First-principles data

Formula & Symmetry & Method & Result \\
\hline
ScCu6In6 & Immm, no. 71 & r²SCAN & Sc 3d partial density of states at the Fermi level per eV per Sc atom 0.79; Cu 3d partial density of states at the Fermi level per eV per Cu atom 0.066; In 5s partial density of states at the Fermi level per eV per In atom 0.055; In 5p partial density of states at the Fermi level per eV per In atom 0.24 \\
TiRuPtGa & I-4m2 & r²SCAN & Ti 3d partial density of states at the Fermi level per eV per Ti atom 0.36; Ru 4d partial density of states at the Fermi level per eV per Ru atom 0.29; Pt 5d partial density of states at the Fermi level per eV per Pt atom 0.13; Ga 4s partial density of states at the Fermi level per eV per Ga atom 0.018; Ga 4p partial density of states at the Fermi level per eV per Ga atom 0.14 \\
BaZn12 & I4/mmm, no. 139 & r²SCAN & Ba 5d partial density of states at the Fermi level per eV per Ba atom 0.73; Zn 3d partial density of states at the Fermi level per eV per Zn atom 0.006 \\
NpAsTe & P2_1/m, no. 11 & r²SCAN+rVV10 & Np 6d partial density of states at the Fermi level per eV per Np atom 0.087; Np 5f partial density of states at the Fermi level per eV per Np atom 0.34; As 4s partial density of states at the Fermi level per eV per As atom 0.015; As 4p partial density of states at the Fermi level per eV per As atom 0.16; Te 5s partial density of states at the Fermi level per eV per Te atom 0.004; Te 5p partial density of states at the Fermi level per eV per Te atom 0.17 \\
Mg2PtSi2 & C2/m, no. 12 & r²SCAN & Pt 5d partial density of states at the Fermi level per eV per Pt atom 0.17; Si 3p partial density of states at the Fermi level per eV per Si atom 0.36 \\
LaSc4Se6 & Cmcm, no. 63 & r²SCAN & La 5d partial density of states at the Fermi level per eV per La atom 0.18; La 4f partial density of states at the Fermi level per eV per La atom 0.099; Sc 3d partial density of states at the Fermi level per eV per Sc atom 0.91; Se 4p partial density of states at the Fermi level per eV per Se atom 0.050 \\
V2CrGe6 & C222, no. 21 & r²SCAN & V 3d partial density of states at the Fermi level per eV per V atom 0.61; Cr 3d partial density of states at the Fermi level per eV per Cr atom 0.40; Ge 4s partial density of states at the Fermi level per eV per Ge atom 0.012; Ge 4p partial density of states at the Fermi level per eV per Ge atom 0.057 \\
Co3Ru & P6_3/mmc, no. 194 & r²SCAN & Co 3d partial density of states at the Fermi level per eV per Co atom 1.00; Ru 4d partial density of states at the Fermi level per eV per Ru atom 1.03 \\
La4PdPTe2 & P2/m & r²SCAN+rVV10 & La 5d partial density of states at the Fermi level per eV per La atom 1.04; La 4f partial density of states at the Fermi level per eV per La atom 0.086; Pd 4d partial density of states at the Fermi level per eV per Pd atom 0.10; P 3p partial density of states at the Fermi level per eV per P atom 0.086; Te 5s partial density of states at the Fermi level per eV per Te atom 0.011; Te 5p partial density of states at the Fermi level per eV per Te atom 0.065 \\
NbNiB & Cmcm, no. 63 & r²SCAN & Nb 4d partial density of states at the Fermi level per eV per Nb atom 0.56; Ni 3d partial density of states at the Fermi level per eV per Ni atom 0.53; B 2p partial density of states at the Fermi level per eV per B atom 0.062 \\
Ta6Nb5Al & Immm, no. 71 & r²SCAN & Ta 5d partial density of states at the Fermi level per eV per Ta atom 1.10; Nb 4d partial density of states at the Fermi level per eV per Nb atom 0.96; Al 3p partial density of states at the Fermi level per eV per Al atom 0.34 \\
SrCu9Ga4 & I4/mcm, no. 140 & r²SCAN & Sr 4d partial density of states at the Fermi level per eV per Sr atom 0.51; Cu 3d partial density of states at the Fermi level per eV per Cu atom 0.15; Ga 4s partial density of states at the Fermi level per eV per Ga atom 0.072; Ga 4p partial density of states at the Fermi level per eV per Ga atom 0.69 \\
MgPd2Sb & P6_3/mmc, no. 194 & r²SCAN & Pd 4d partial density of states at the Fermi level per eV per Pd atom 0.19; Sb 5s partial density of states at the Fermi level per eV per Sb atom 0.028; Sb 5p partial density of states at the Fermi level per eV per Sb atom 0.48 \\
Ti3VGa2C2 & P3m1 & r²SCAN & Ti 3d partial density of states at the Fermi level per eV per Ti atom 0.60; V 3d partial density of states at the Fermi level per eV per V atom 1.25; Ga 4s partial density of states at the Fermi level per eV per Ga atom 0.016; Ga 4p partial density of states at the Fermi level per eV per Ga atom 0.11; C 2p partial density of states at the Fermi level per eV per C atom 0.022 \\
LaY2Pd9 & P4/mmm, no. 123 & r²SCAN & La 5d partial density of states at the Fermi level per eV per La atom 0.39; La 4f partial density of states at the Fermi level per eV per La atom 0.029; Y 4d partial density of states at the Fermi level per eV per Y atom 0.31; Pd 4d partial density of states at the Fermi level per eV per Pd atom 0.077 \\
ThPaNi2As2 & P-3m1, no. 164 & r²SCAN & Th 6d partial density of states at the Fermi level per eV per Th atom 0.80; Th 5f partial density of states at the Fermi level per eV per Th atom 0.20; Pa 6d partial density of states at the Fermi level per eV per Pa atom 0.72; Pa 5f partial density of states at the Fermi level per eV per Pa atom 1.35; Ni 3d partial density of states at the Fermi level per eV per Ni atom 0.45; As 4s partial density of states at the Fermi level per eV per As atom 0.005 \\